Calculated properties

Ga2AlP3 (I-4m2) by PET-MAD-S 1.6+D3(BJ) (machine-learned potential) -> unit cell volume 240.4 Å³, number of atoms in the cell 12
RbErCdBr₆ (P3̄1c) by r2SCAN+rVV10 -> unit cell volume 647.3 Å³, number of atoms in the cell 18
Cu2HgGeTe2Se2 (C2) by r2SCAN+rVV10 -> volume of the unit cell (16 atoms) 407.2 Å³, volume per atom 25.45 Å³
Co₂HfGa (P4/mmm) by vdW-DF3-opt2 -> volume of the unit cell (4 atoms) 53.53 Å³